Task: estimate the r2SCAN result for Al3 Ge2 Rh1 Sc3 [P6̄2m, hexagonal].
Answer: colour CIELAB (L*) 75, colour CIELAB (a*) 1, colour CIELAB (b*) -1 and colour CIELAB (C*) 2

Q: What does r2SCAN give for TaPd5Ag2 [I4/mmm]?
A: The colour CIELAB (L*) is 83, the colour CIELAB (a*) is -1, the colour CIELAB (b*) is 0.00 and the colour CIELAB (C*) is 1.

Q: What does r2SCAN give for Ca1 Cu2 Sn1 [P6₃/mmc, hexagonal]?
A: The colour CIELAB (L*) is 74, the colour CIELAB (a*) is 7, the colour CIELAB (b*) is 3 and the colour CIELAB (C*) is 8.

Task: estimate the r2SCAN+rVV10 result for Co1 Ga2 Se4 [P3̄m1, trigonal].
Answer: colour CIELAB (L*) 61, colour CIELAB (a*) -3, colour CIELAB (b*) 1 and colour CIELAB (C*) 3

Task: estimate the r2SCAN result for Pd5 Ru1 Y6 [Cmmm, orthorhombic].
Answer: colour CIELAB (L*) 75, colour CIELAB (a*) 2, colour CIELAB (b*) 7 and colour CIELAB (C*) 7

Q: What does r2SCAN give for Cu1 Ge1 Pt2 [Fmmm, orthorhombic]?
A: The colour CIELAB (L*) is 78, the colour CIELAB (a*) is 0.00, the colour CIELAB (b*) is -1 and the colour CIELAB (C*) is 1.

Task: estimate the r2SCAN result for Ti6CN3 [P21/m].
Answer: colour CIELAB (L*) 76, colour CIELAB (a*) 1, colour CIELAB (b*) 4 and colour CIELAB (C*) 4

Q: What does r2SCAN give for La3 Mg7 Rh4 [C2/m, monoclinic]?
A: The colour CIELAB (L*) is 80, the colour CIELAB (a*) is 1, the colour CIELAB (b*) is 0.00 and the colour CIELAB (C*) is 1.